{"compound": "Ca₂LaVN₄ (calcium lanthanum vanadium nitride)", "space_group": "Pmn2₁", "method": "r²SCAN", "average electron effective mass [m₀]": 1.30}
{"compound": "Sr₃Y₂UP₆ (strontium yttrium uranium phosphide)", "space_group": "C2/m", "method": "r2SCAN+rVV10", "average electron effective mass [m₀]": 9.70}
{"compound": "Na₃TcO₅ (sodium technetium oxide)", "space_group": "P3₁21", "method": "r²SCAN", "average electron effective mass [m₀]": 9.40}
{"compound": "CsNa₂SbSe₄", "space_group": "I4̄2m", "method": "mBEEF", "average electron effective mass [m₀]": 1.10}
{"compound": "Tl₂AgTaS₄ (thallium silver tantalum sulfide)", "space_group": "P2₁/c", "method": "r2SCAN+rVV10", "average electron effective mass [m₀]": 1.40}
{"compound": "Na₃MgIn₃Cl₈ (sodium magnesium indium chloride)", "space_group": "R3̄m", "method": "r2SCAN+rVV10", "average electron effective mass [m₀]": 0.64}
{"compound": "Mg4Ge3Se5Te2", "space_group": "R3m", "system": "-2% biaxial strain in the (0001) plane", "method": "PBEsol", "average electron effective mass [m₀]": 0.23}
{"compound": "strontium metagermanate (SrGeO₃)", "space_group": "P2₁2₁2₁", "method": "r²SCAN", "average electron effective mass [m₀]": 0.43}
{"compound": "Cs₄AuIBr₂", "space_group": "P2/m", "method": "r2SCAN+rVV10", "average electron effective mass [m₀]": 0.82}
{"compound": "Fr₂TlGaCl₆ (francium thallium gallium chloride)", "space_group": "Fm3̄m", "method": "PBEsol", "average electron effective mass [m₀]": 0.36}
{"compound": "PdTi₂S₆ (palladium titanium sulfide)", "space_group": "P1̄", "method": "r2SCAN+rVV10", "average electron effective mass [m₀]": 0.55}
{"compound": "Mg₃AsN", "space_group": "P4/mbm", "method": "r²SCAN", "average electron effective mass [m₀]": 0.33}